formula & functional & remark & excess volume relative to the pure elements [%] & ΔHf [eV/atom] & decomposition energy (compound minus competing phases) [eV/atom] \\
\hline
Cu6Sn5 with Zn substituted for 5 of the 10 Sn atoms & r2SCAN & it fails the test of stability & 0.663 & 0.000667 & 0.074 \\
PdSb with platinum occupying 1 out of 10 palladium sites and indium occupying 4 out of 10 antimony sites & r2SCAN & - & -8.70 & -0.5047 & 0.0103 \\
Ag9In4 with nickel occupying 4 out of 36 silver sites and lead occupying 3 out of 16 indium sites & r2SCAN & - & -6.33 & -0.0194 & 0.048 \\
AuSn with Cu substituted for 1 of the 10 Au atoms & r2SCAN & - & 1.47 & -0.177 & 0.0024 \\